DFT results

According to PBEsol, LiBSiO$_{4}$ (space group No. 82) (-0.8% biaxial strain in the (001) plane) has an E(ε) − E(0) of 0.730 meV per atom and an average of the two in-plane principal stresses (tension taken as positive) of -1.172 GPa.
At the PBEsol level, tetragonal BaO2 (space group I4/mmm) (+2.4% biaxial strain in the (001) plane, other dimensions held) shows an E(ε) − E(0) of 9.997 meV per atom and an average of the two in-plane principal stresses (tension taken as positive) of 4.259 GPa.